Simulation summary

We ran r2SCAN+U on PuIn2FeO8 (space group Cmmm) and found that its vibrational free energy (50 K) is 60 meV/atom, its vibrational free energy (100 K) is 59 meV/atom, its vibrational free energy (200 K) is 48 meV/atom, its vibrational free energy (298 K) is 30 meV/atom, its vibrational free energy (600 K) is -62 meV/atom and its vibrational free energy (1000 K) is -241 meV/atom.
We ran r2SCAN meta-GGA on TaSTe (space group F-43m) and found that its lowest optical phonon at the zone centre (negative if imaginary) is 70.36 cm⁻¹.
Measurements on ZrAl3 (phase not stated) find a work function of 3.31 eV (1400 K, approximate). When L12 zirconium trialuminide(100) (terminated by ZrAl over 2 Al) is calculated with r2SCAN meta-GGA, the work function is 4.07 eV.
We ran r2SCAN + spin-orbit coupling on free holes in Be2Si2AsP3 (space group C2) and found that its Seebeck coefficient at 300 K (doping 1e+18 per cm³) is 509 μV/K, its Seebeck coefficient at 300 K (doping 1e+19 per cm³) is 317 μV/K, its Seebeck coefficient at 300 K (doping 1e+20 per cm³) is 152 μV/K and its Seebeck coefficient at 300 K (doping 1e+21 per cm³) is 47 μV/K.